DFT (LDA) gives BaK (Pm-3m, no. 221) a unit-cell volume of 118.1 Å³ and a number of formula units Z of 1. AM05 gives AuZnZr2 (P4/mmm, no. 123) a conventional cell volume (4 atoms) of 73.71 Å³ and a volume per atom of 18.43 Å³. DFT-r2SCAN gives Pb3SSe4Sn2 (Cm, no. 8) a unit cell volume (20 atoms) of 568.8 Å³. GFN1-xTB (tight binding) gives AlB4N5 (I-4, no. 82) a cell volume of 137.8 Å³, a number of formula units Z of 2 and a volume per atom of 6.890 Å³.